{"compound": "NpOCl4", "space_group": "I4/m", "method": "r2SCAN+rVV10", "energy above hull [meV/atom]": 25, "cohesive energy [eV/atom]": 4.11, "density [g/cm³]": 4.22, "formation energy with spin-orbit coupling [eV/atom]": -1.978}
{"compound": "monoclinic UBeCsN3", "space_group": "P2_1/m, #11", "method": "r2SCAN", "energy above hull [meV/atom]": 25, "cohesive energy [eV/atom]": 5.16, "density [g/cm³]": 6.70, "formation energy with spin-orbit coupling [eV/atom]": -1.148}
{"compound": "CsKCuBr4", "space_group": "P21/m", "method": "r2SCAN+rVV10", "energy above hull [meV/atom]": 30, "cohesive energy [eV/atom]": 3.01, "density [g/cm³]": 3.98}
{"compound": "rhombohedral HgPbAg2Cl6", "space_group": "R3, #146", "method": "r2SCAN+rVV10", "energy above hull [meV/atom]": 47, "cohesive energy [eV/atom]": 2.72, "density [g/cm³]": 5.40, "formation energy with spin-orbit coupling [eV/atom]": -0.878}